Calculated properties

Within DFT-r2SCAN, CaAg2P4O12 (space group P4/nbm) is found to have a volume of the unit cell (38 atoms) of 483.0 Å³.

Ca2 Rh1 (space group #225) was studied in mBEEF, where its cell volume V (12 atoms) equals 340.4 Å³ and its volume per atom equals 28.37 Å³.

Within DFT-r2SCAN, Ge6 Mn6 Sm1 (space group #191) is found to have a volume of the unit cell of 192.4 Å³ and a number of atoms in the cell of 13.

CrPb2O5 (space group C2/m) was studied in DFT (LDA), where its cell volume equals 485.6 Å³, its number of formula units Z equals 4 and its volume per atom equals 15.18 Å³.